Li2AuBi (space group Cmcm, No. 63) by GGA-PBE → unit cell volume (16 atoms) 341.9 Å³, volume per atom 21.37 Å³